Q: What does HSE06 hybrid DFT give for KPbLaF6 (#174)?
A: The theoretical minimum direct energy gap is 6.52 eV.